Calculated properties

bromine monochloride [#144] by HSE06+D3 -> unit cell volume (Z = 3) 182.3 Å³, volume per atom 30.38 Å³
TlFeCl6 [R-3] by DFT (PBEsol) -> unit cell volume (hexagonal axes) 557.2 Å³, number of atoms in the cell 24
In3P2As [#8] by PET-MAD-S 1.6+D3(BJ) (machine-learned potential) -> unit cell volume (24 atoms) 629.3 Å³
SiO2 [P212121] by DFT (r2SCAN) -> conventional cell volume 1080 Å³, number of atoms in the cell 72, volume per atom 15.00 Å³
PtCo2Rh3Al6 [Cmmm] by PET-OMat-S (machine-learned potential) -> conventional cell volume (Z = 2) 314.9 Å³, volume per atom 13.12 Å³
PdAs2 [Pa-3] by DFT (r2SCAN) -> unit cell volume 219.1 Å³, number of atoms in the cell 12
Ti4P5 [#87] by DFT (PBEsol) -> conventional cell volume 288.1 Å³, number of atoms in the cell 18, volume per atom 16.01 Å³
titanium monosilicide [#225] by SCAN -> unit-cell volume 130.8 Å³, number of formula units Z 4
FeAgLiO2 [#15] by PBE+U -> unit cell volume (20 atoms) 309.6 Å³, volume per atom 15.48 Å³
SnMg2SiN4 [#39] by DFT (PBEsol) -> unit-cell volume (32 atoms) 392.2 Å³
Zn2MgSeTe2 [#44] by DFT (PBEsol) -> cell volume 330.3 Å³, number of formula units Z 2
cesium hexafluorogermanate [#225] by DFT (LDA) -> cell volume V 612.3 Å³, number of atoms in the cell 36
Cs2PbBe2Se4 [C2/m] by r²SCAN+rVV10 -> unit cell volume 501.3 Å³, number of atoms in the cell 18
ZnMg3Ba4Ge4 [#44] by SevenNet-0 (machine-learned potential) -> conventional cell volume 741.6 Å³, number of atoms in the cell 24, volume per atom 30.90 Å³
Ga2AlN3 [#44] by SevenNet-l3i5 (machine-learned potential) -> cell volume (Z = 2) 136.3 Å³
In2Sc2Y3N7 [#139] by DFT (PBEsol) -> conventional cell volume 364.6 Å³, number of atoms in the cell 28